With r2SCAN+rVV10, we obtain for TlSeCN (space group No. 129) a theoretical band gap of 1.5 eV.